First-principles data

PBEsol run on monoclinic CoVS3 (P21/m) finished: calculated electronic band gap = 0.00 eV
HSE06 run on monoclinic KYW2O8 (C2/m) finished: calculated electronic band gap = 5.20 eV; vs measured: KYW2O8 (C2/c): band gap 4.3 eV (single crystal)
WC run on tetragonal Au2InGaS4 (I-4) finished: calculated electronic band gap = 0.00 eV
HSE06 run on triclinic ordered CaAs0.25P2.75 (P1), -1% biaxial strain in the (100) plane finished: calculated electronic band gap = 1.77 eV
HSE06 run on orthorhombic Ni5Al3 (Cmmm), +2% biaxial strain in the (100) plane, other dimensions held finished: calculated electronic band gap = 0.00 eV
r2SCANh run on orthorhombic InGa2AlAs4 (Pmm2), -1.6% biaxial strain in the (001) plane finished: calculated electronic band gap = 1.43 eV
DD-RSH-CAM with spin-orbit coupling run on orthorhombic Bi2TiO5 (Cmc21) finished: calculated electronic band gap = 4.41 eV
HSE06 run on C3H12B5NO10 (P-1) finished: calculated electronic band gap = 8.00 eV
vdW-DF-C09 run on Nb (Im-3m) finished: calculated electronic band gap = 0.00 eV; vs measured: band gap 0 eV (a metal, no gap)
r²SCAN run on orthorhombic BaAl2Ge (Pnma) finished: calculated electronic band gap = 0.00 eV
HISS run on monoclinic Mo2Ru2CN (Pm) finished: calculated electronic band gap = 0.00 eV
HSE06@PBE run on calcite-type InBO3 (R-3c) finished: calculated electronic band gap = 4.62 eV; vs measured: band gap 5.3 eV (calcite type, powder)
HSE12+SOC run on hexagonal BaMgSe2 (P63/mmc) finished: calculated electronic band gap = 2.81 eV
mTASK run on (11-20)-oriented rhombohedral ordered MgS0.5Te0.5 surface (R3m), 8.5 Å film finished: calculated electronic band gap = 4.83 eV
mBEEF run on rhombohedral K2MnGeF6 (R-3), spins up-up-down finished: calculated electronic band gap = 3.16 eV
SCAN run on tetragonal RbMgAgTe2 (I-4m2), -1% uniaxial strain along [001] finished: calculated electronic band gap = 1.96 eV
rSCAN run on AsSO (I4/mmm) (remark: doubtful: the gap is so narrow that the bands may be crossed or inverted) finished: calculated electronic band gap = 0.04 eV
HSE06 run on monoclinic Dy2GeO5 (C2/c) (remark: 4f levels left out) finished: calculated electronic band gap = 5.75 eV
r²SCAN run on tetragonal Ba2AgGa7 (P-4m2) finished: calculated electronic band gap = 0.00 eV
PBEsol run on monoclinic K3GeSe3 (C2/m), -1.2% biaxial strain in the (010) plane finished: calculated electronic band gap = 1.89 eV
r²SCAN run on cubic CaYMgAl (F-43m) finished: calculated electronic band gap = 0.00 eV
HSE06 run on NaAc2OsO6 (P21/c) finished: calculated electronic band gap = 2.56 eV
HSE06 run on rhombohedral CsBe2ScF8 (R-3) finished: calculated electronic band gap = 8.55 eV
an optimally tuned hybrid run on monoclinic Ca2Si5N8 (Cc) finished: calculated electronic band gap = 5.51 eV; vs measured: optical gap 4.44 eV (monoclinic)
r²SCAN run on PtZn7Ni (Fmm2) finished: calculated electronic band gap = 0.00 eV
HSE06 run on monoclinic TiSnF6 (C2/m) finished: calculated electronic band gap = 3.80 eV
HSE06 run on triclinic C3H11N11O3 (P-1) finished: calculated electronic band gap = 4.34 eV
PBEsol+DMFT run on tetragonal MnRu4Sn3 (I4/mmm) finished: calculated electronic band gap = 0.00 eV
r²SCAN run on Hg3ZnTe4 (Amm2), at 4 GPa (remark: doubtful) finished: calculated electronic band gap = 0.15 eV
HSE06 run on orthorhombic C9H7FN2O (P212121) finished: calculated electronic band gap = 4.15 eV
r²SCAN run on DyPdGe (Pmmn) (remark: 4f levels left out) finished: calculated electronic band gap = 0.00 eV
HSE06 run on triclinic C11H17N3O4S (P-1) finished: calculated electronic band gap = 3.41 eV